1. ZrNb7N8 (P2/m): WC unit cell volume (16 atoms) 172.9 Å³
2. Mn3FeB4 (Pm): r2SCAN unit cell volume (8 atoms) 66.16 Å³
3. MnPd2F6 (Aea2): r2SCAN+U unit cell volume (Z = 4) 475.6 Å³
4. beta-lead(II) oxide (Pbcm): rVV10 unit cell volume 159.8 Å³, number of atoms in the cell 8
5. Ge2K2O6Th (C2/m): r2SCAN unit cell volume 375.3 Å³, number of formula units Z 2
6. Si4TeS2 (Pmn21): r2SCAN+rVV10 unit cell volume 331.2 Å³, number of atoms in the cell 14
7. cesium hexafluoroosmate(V) (R-3m): r2SCAN+rVV10 unit cell volume (hexagonal axes, Z = 3) 425.5 Å³
8. Cs5F2H3 (C2/m): LDA unit cell volume (20 atoms) 521.1 Å³
9. Cd3MgS3Se (P3m1): PBE unit cell volume 210.2 Å³, number of atoms in the cell 8, volume per atom 26.28 Å³
10. Si2Ta2TiZr (C2/m): PET-OMat-S (machine-learned potential) unit cell volume 200.7 Å³, number of formula units Z 2, volume per atom 16.73 Å³
11. ScCo4Sn2Ge4 (I-42m): PET-OMat-S (machine-learned potential) unit cell volume (22 atoms) 358.8 Å³
12. C12H20N4O2 (P-1): r2SCAN+rVV10 unit cell volume 605.7 Å³, number of atoms in the cell 76